Simulation summary

According to r2SCAN+rVV10, ScAt$_{3}$ (C2/m) has a NN Sc–At separation of 2.97 Å.
According to r2SCAN+rVV10, Tl$_{3}$Ca$_{2}$PaS$_{6}$ (C2/m) has a NN Pa–S separation of 2.65 Å, a NN Ca–S separation of 2.83 Å and a NN Tl–S separation of 3.17 Å.
At the r2SCAN+rVV10 level, C$_{18}$H$_{26}$N$_{4}$O$_{12}$Zn (P$\bar{1}$) shows a NN N–Zn separation of 2.04 Å.
At the DFT (r2SCAN) level, Hf3TiRh2 (P4mm) shows a NN Ti–Rh separation of 2.71 Å and a NN Hf–Rh separation of 2.80 Å.
According to r2SCAN+rVV10, InTi3S6 (P-3m1) has a NN Ti–S separation of 2.40 Å and a NN In–S separation of 3.30 Å.
According to r2SCAN+U, CuPd3O6 (P1) has a NN Cu–O separation of 1.89 Å and a NN Pd–O separation of 1.97 Å.
According to r2SCAN+rVV10, Ba3CeS7 (Imm2) has a d$_{NN}$(S–S) of 2.08 Å, a NN Ce–S separation of 2.77 Å and a NN Ba–S separation of 3.14 Å.
According to DFT (r2SCAN), Li$_{3}$CePu$_{2}$Se$_{6}$ (C2/m) has a NN Li–Se separation of 2.85 Å, a NN Pu–Se separation of 2.92 Å and a NN Ce–Se separation of 2.96 Å.
At the DFT (r2SCAN) level, Mg$_{2}$SiO$_{4}$ (I$\bar{4}$2d) shows a NN Si–O separation of 1.64 Å and a NN Mg–O separation of 1.97 Å.
At the DFT (r2SCAN) level, Mg3Pd6Cu (P21/m) shows a NN Mg–Pd separation of 2.57 Å, a NN Pd–Cu separation of 2.57 Å and a d$_{NN}$(Pd–Pd) of 2.71 Å.
At the DFT (r2SCAN) level, Bi3GaO6 (Cmc21) shows a NN Ga–O separation of 1.82 Å and a NN Bi–O separation of 2.16 Å.
At the r2SCAN+rVV10 level, SrSbSe$_{3}$ (P2$_{1}$2$_{1}$2$_{1}$) shows a d$_{NN}$(Se–Se) of 2.46 Å, a NN Sb–Se separation of 2.57 Å and a NN Sr–Se separation of 3.06 Å.
According to DFT (r2SCAN), V$_{3}$PtC (Imma) has a NN V–C separation of 1.98 Å and a NN V–Pt separation of 2.79 Å.
At the DFT (r2SCAN) level, La2GaSi2 (Immm) shows a d$_{NN}$(Si–Si) of 2.40 Å, a NN Ga–Si separation of 2.78 Å and a NN La–Si separation of 3.16 Å.
At the DFT (r2SCAN) level, Ce$_{2}$Co$_{7}$B$_{3}$ (P6/mmm) shows a NN Co–B separation of 2.04 Å, a d$_{NN}$(Co–Co) of 2.44 Å and a NN Ce–Co separation of 2.86 Å.
According to DFT (r2SCAN), Ba$_{2}$AgZn$_{4}$Ga$_{3}$ (P$\bar{4}$m2) has a NN Ag–Zn separation of 2.64 Å, a NN Zn–Ga separation of 2.64 Å and a NN Ba–Zn separation of 3.48 Å.
According to r2SCAN+rVV10, RbHg2InS4 (I222) has a NN Hg–S separation of 2.36 Å, a NN In–S separation of 2.48 Å and a NN Rb–S separation of 3.44 Å.
According to r2SCAN+U, Li$_{6}$Mn$_{5}$O$_{10}$ (Cm) has a NN Li–O separation of 1.85 Å and a NN Mn–O separation of 1.89 Å.
At the DFT (r2SCAN) level, Ni$_{6}$ZnSb (P$\bar{6}$m2) shows a d$_{NN}$(Ni–Ni) of 2.45 Å, a NN Ni–Zn separation of 2.55 Å and a NN Ni–Sb separation of 2.57 Å.
At the DFT (r2SCAN) level, Sc2PdAgGa4 (Amm2) shows a d$_{NN}$(Ga–Ga) of 2.53 Å, a NN Pd–Ga separation of 2.56 Å, a NN Ag–Ga separation of 2.60 Å, a NN Sc–Pd separation of 2.84 Å and a NN Sc–Ag separation of 2.87 Å.
According to r2SCAN+rVV10, Au2Cl13 (P-1) has a d$_{NN}$(Cl–Cl) of 2.01 Å and a NN Au–Cl separation of 2.28 Å.
At the DFT (r2SCAN) level, Ti$_{6}$AlSn (P$\bar{6}$m2) shows a NN Ti–Al separation of 2.87 Å, a d$_{NN}$(Ti–Ti) of 2.87 Å and a NN Ti–Sn separation of 2.89 Å.
At the r2SCAN+rVV10 level, CsRb2Hg2Br7 (I4/mmm) shows a NN Hg–Br separation of 2.71 Å, a NN Rb–Br separation of 3.38 Å and a NN Cs–Br separation of 3.86 Å.
According to DFT (r2SCAN), orthorhombic Sr$_{2}$SiO$_{4}$ has a NN Si–O separation of 1.62 Å and a NN Sr–O separation of 2.39 Å.